Na2 S5 Si2 (Cmcm) (at 300 K) was studied in DFT-r2SCAN, where its κ_ph equals 0.59 W/(m K), its lattice thermal conductivity without isotope scattering equals 0.59 W/(m K), its lattice thermal conductivity at a grain size of 100 nm equals 0.53 W/(m K), its thermal diffusivity of the lattice equals 0.39 mm²/s, its volumetric heat capacity at constant volume equals 1.52 MJ/(m³ K) and its anharmonic phonon line width in % of frequency (heat-capacity-weighted average) equals 7.7.
Al4 Ca1 Pd2 Sc1 (Amm2) was studied in DFT-r2SCAN, where its lightness (L*) equals 79, its a* (CIELAB colour) equals -1, its CIELAB b* (+ yellow, − blue) equals 1 and its colour coordinate C* (CIELAB) equals 1.
Within DFT-r2SCAN, Al1 Cu1 Hf1 Pd1 (F-43m) is found to have a density of states at the Fermi level with spin-orbit coupling of 0.37 per eV per atom.
Within r2SCAN+rVV10, C18H14Cl4CuN4O10 (P-1) is found to have an electric field gradient (EFG) V_zz at copper nuclei of -18.9 ×10²¹ V/m², a quadrupole asymmetry parameter for copper of 0.53, a modulus of the copper nuclear quadrupole coupling e²Qq/h of 101 MHz and a highest NQR transition frequency for Cu of 52.6 MHz.
alpha-N (Pa-3) (+0.75% shear strain between [001] and [110]) was studied in r2SCAN+D3(BJ), where its electron effective mass m* equals 1.76 m₀.
Within DFT-r2SCAN, As1 O3 Y1 (R3m) (at 300 K) is found to have a frequency at 50% cumulative lattice thermal conductivity for 100 nm grains of 66 cm-1 and a frequency at 90% cumulative lattice thermal conductivity for 100 nm grains of 126 cm-1.
Al4 H11 Th8 (P-42m) was studied in DFT-r2SCAN, where its absorption cross section per unit volume of a small sphere in water from 400 to 700 nm equals 20 μm²/μm³ and its absorption cross section per unit volume of a small sphere in water from 700 to 1350 nm equals 4.5 μm²/μm³.
Within r2SCAN+rVV10, Cs2 S4 Sm1 Y1 (P2/m) is found to have a shortest Y–S bond length of 2.77 Å, a shortest Sm–S bond length of 2.81 Å and a shortest Cs–S bond length of 3.45 Å.
Within DFT-r2SCAN, Hf1 Nb1 Zn1 (Amm2) is found to have an unscreened Drude plasma energy of 3.37 eV, a minimum unscreened plasma energy over polarizations of 2.54 eV, an energy of the lowest plasmon mode of 17.18 eV, a solar-weighted absorptance of an optically thick sample of 40 %, a VLT (10 nm film) of 20 % and a hyperbolic bandwidth of 0.00 eV.
La3 O1 Rh1 (Pnma) (spin-orbit: if heavy) was studied in phonons alone in r2SCAN, at 300 K, where its phonon-limited electrical resistivity at 300 K equals 335.39 uOhm cm and its electron mean free path at 300 K equals 1.2 nm.
Within r2SCAN+SOC, MgHfNiZn (F-43m) is found to have a near-Fermi-level density of states (DOS, window half-width ≈ 0.4 eV) of 0.486 states/eV per atom.
Within r2SCAN+U, Cr3 Mg1 O24 S6 (R3) is found to have an energy separation between the spin-up and spin-down valence band maxima of 0.59 eV and a CBM offset between the two spin channels of 2.48 eV.